Computed values

formula & symmetry & case & method & remark & result \\
\hline
Ba$_{3}$Ga$_{3}$Si (barium gallium silicide) & Imm2 & - & DFT-r2SCAN & - & single-crystal elastic constant C11 69.4 GPa; single-crystal elastic constant C12 18.7 GPa; single-crystal elastic constant C13 12.8 GPa; single-crystal elastic constant C22 65.5 GPa; single-crystal elastic constant C23 19.3 GPa; single-crystal elastic constant C33 43.7 GPa \\
AgAlSe$_{2}$O$_{6}$ & Pna2$_{1}$ & - & DFT-r2SCAN & - & c-axis electron effective mass 0.87 m_0; electron m* (∥ b) 1.4 m_0; m$_{e}$*[100] 1.5 m_0 \\
ScMgSb (scandium magnesium antimonide) & P4/nmm & - & DFT-r2SCAN & - & CIELAB lightness L* 73; a* coordinate in CIELAB color space -5; colour coordinate b* 4; CIELAB chroma 7 \\
KCeMo$_{2}$O$_{8}$ (potassium cerium molybdenum oxide) & P$\bar{3}$m1 & - & DFT-HSE06 & - & theoretical E$_{g}$ 3.02 eV \\
Sr2InTaO6 & C2/m & In vacancy & r2SCAN with HSE06 band edges & further charges may be stable & E(2+/+) - E$_{VBM}$ 1.22 eV; E$_{CBM}$ - E(2+/+) 4.50 eV; E(+/3-) - E$_{VBM}$ 1.51 eV; E$_{CBM}$ - E(+/3-) 4.21 eV \\
WTi$_{7}$C$_{6}$N$_{2}$ & Pm & substitutional Hf on the Ti site (HfTi) (site 1 of 7), substituted fraction x = 1/14 & DFT-r2SCAN & - & average DOS within approximately ±0.4 eV of the Fermi level 0.298 states/eV per atom \\
K$_{2}$NaTlAs$_{2}$ (potassium sodium thallium arsenide) & Ibam & - & r2SCAN+rVV10 & - & electron DOS effective mass 0.88 m_0; electron effective density of states (Nc) at 300 K 2.1e+19 cm^-3; energy of the next conduction band above the lowest one 0.17 eV; m$_{h}$ 0.92 m_0; hole density-of-states effective mass 2.2 m_0; N$_{v}$ at 300 K 7.9e+19 cm^-3 \\
Ca$_{3}$P$_{4}$ (calcium phosphide) & Fdd2 & for T = 300 K & DFT-r2SCAN & - & heat-carrier mean free path (median) 30 nm; median speed of heat-carrying phonons 3.4 km s⁻¹; median relaxation time τ of the heat carriers 8.3 ps \\
intermetallic BaSrPdIn & R3m & - & r2SCAN+rVV10 & - & reflectivity at 450 nm 37 %; reflectivity at 550 nm 58 %; reflectivity at 633 nm 57 %; reflectivity at 650 nm 60 % \\
Cu$_{2}$HgIn$_{2}$S$_{5}$ (copper mercury indium sulfide) & Cm & - & DFT-r2SCAN & - & lattice parameter a 20.70 Å; b 3.967 Å; unit-cell parameter c 5.593 Å; crystallographic density D$_{x}$ 5.383 g/cm³; mean nearest-neighbour (NN) spacing 2.360 Å; angle between the a and c axes of the conventional cell 105.4 ° \\
C$_{30}$H$_{41}$KO$_{6}$Si & R3m & - & r2SCAN+rVV10 & - & zz component of the K electric-field-gradient tensor in its principal axis system 2.82 ×10²¹ V/m²; quadrupole asymmetry parameter for potassium 0.00; K NQCC (absolute value) 4.11 MHz; highest nuclear quadrupole resonance frequency of potassium 2.06 MHz; zz component of the Si electric-field-gradient tensor in its principal axis system -2.00 ×10²¹ V/m²; quadrupole asymmetry parameter for silicon 0.00 \\
orthorhombic perovskite VCaO$_{3}$ & - & - & r2SCAN+U & - & total magnetic moment per atom 0.00 μ_B/atom \\
TiCa$_{5}$N$_{4}$F$_{2}$ & Amm2 & - & DFT-r2SCAN & signs depend on the cell's orientation & d$_{32}$ (SHG) -12.3 pm/V; d$_{31}$ (SHG) 8.60 pm/V; d$_{33}$ (SHG) 6.12 pm/V \\
RbLiUS$_{3}$ (rubidium lithium uranium sulfide) & Cmcm & - & DFT-HSE06 & - & theoretical lowest direct bandgap 2.74 eV \\
Ca3RhIn3Sn2 & P-62m & - & DFT-r2SCAN & - & imaginary dielectric function ε$_{2}$ (interband only) at 3 eV 13; imaginary dielectric function ε$_{2}$ (interband only) at 5 eV 5.4 \\
CmTiO$_{3}$Cl & C2/m & - & DFT-r2SCAN & - & cell volume per atom 15.7 A^3/atom \\
CuRh2O4 & I41/amd & - & DFT-r2SCAN & - & total magnetic moment per atom 0.14 μ_B/atom \\
CuLaBaTe$_{2}$S & Cmcm & - & r2SCAN+rVV10 & - & distance between the nearest copper and sulfur atoms 2.53 Å; distance between the nearest copper and tellurium atoms 2.63 Å; distance between the nearest lanthanum and sulfur atoms 2.88 Å; distance between the nearest barium and sulfur atoms 3.23 Å \\
Cd$_{4}$SeS$_{3}$ & R3m & hole-type charge carriers & r2SCAN + SOC & - & thermoelectric power at 600 K and a carrier density of 1e+18 cm⁻³ 547 uV/K; thermoelectric power at 600 K and a carrier density of 1e+19 cm⁻³ 351 uV/K; thermoelectric power at 600 K and a carrier density of 1e+20 cm⁻³ 173 uV/K; thermoelectric power at 600 K and a carrier density of 1e+21 cm⁻³ 72 uV/K \\
AgCoInF$_{6}$ (silver cobalt indium fluoride) & P$\bar{3}$1c & - & r2SCAN+U and HSE06 & - & ion-clamped dielectric constant 2.30; lattice contribution to the static dielectric constant 3.68; refractive index n 1.52; birefringence magnitude 0.051; normal-incidence reflectivity from ε$_{∞}$ 0.042; α$_{el}$ 9.54 Å³ per formula unit \\
YPtSb (yttrium platinum antimonide) & F$\bar{4}$3m & substitutional O on the Sb site (OSb) & r2SCAN with HSE06 band edges & - & ZPL of the conduction-band-to-defect transition (initial charge state 0) 0.56 eV; reorganization energy for electron capture by the q = 0 defect 0.11 eV; vertical emission energy for radiative electron capture by the 0 state 0.45 eV; full width at half maximum of the emission band at 300 K for electron capture at charge 0 0.18 eV \\
LaHBrI & R3m & at 1 GPa & r2SCAN+D3(BJ) & - & cell volume per atom 26.7 A^3/atom \\
InGaF$_{4}$ (indium gallium fluoride) & Cmcm & - & DFT-r2SCAN & - & total magnetic moment per atom 0.00 μ_B/atom \\
tetragonal rutile SnO$_{2}$ & - & complex of an O monovacancy and substitutional N on the O site (VO–NO) & DFT-r2SCAN & N_O–v_O(+6) may not be converged; the host may rearrange around N_O–v_O(+6); N_O(+4) may not be converged; the host may rearrange around N_O(+4) & pairing energy (> 0 is attractive) for N$_{\mathrm{O}}$[4+] + V$_{\mathrm{O}}$[2+] → (N$_{\mathrm{O}}$–V$_{\mathrm{O}}$)[6+] -1.99 eV \\
Ga$_{2}$Al$_{3}$O$_{8}$ (gallium aluminum oxide) & C2/m & (001) slab, half a plane of Al termination above Ga & DFT-r2SCAN & - & surface energy σ 1.12 J/m^2 \\
Sr2Mn2SnGe & Imma & - & DFT-HSE06 & not the ground state & theoretical E$_{g}$ 0.00 eV \\
Cs$_{2}$CoMnSe$_{4}$ (cesium cobalt manganese selenide) & C2/c & - & DFT-r2SCAN & With all its spins parallel, the crystal lies 237 meV per spin above this order in r2SCAN+rVV10, which is far less than in the model. So its spins don't follow the model, and none of these values can be relied on & Weiss temperature θ$_{W}$ -2390 K \\
Sb$_{2}$TeSe$_{2}$ & R$\bar{3}$m & - & strained cells' levels (r2SCAN, without spin-orbit coupling) & - & DP constant for holes 5.0 eV \\
SrIrSb$_{2}$ (strontium iridium antimonide) & Cmcm & - & r2SCAN+rVV10 & - & DOS at the Fermi level (SOC included) 0.40 per eV per atom \\
Sr$_{2}$GeO$_{4}$ & Fddd & Sr monovacancy (VSr), at the chemical potential limit most favorable to the defect & r2SCAN with HSE06 band edges & - & defect formation energy at the valence band maximum (q = 0) 4.21 eV; defect formation energy at the valence band maximum (q = -1) 4.63 eV; defect formation energy at the valence band maximum (q = -2) 6.90 eV \\
Ba$_{5}$Zn$_{2}$B$_{4}$O$_{12}$F$_{2}$ & C2/c & - & DFT-r2SCAN & without LO-TO splitting & highest optical phonon frequency at Γ 1347 cm^-1 \\
SrAg$_{2}$SnGe (strontium silver tin germanide) & I4mm & - & DFT-r2SCAN & - & E$_{f}$ -0.36 eV/atom \\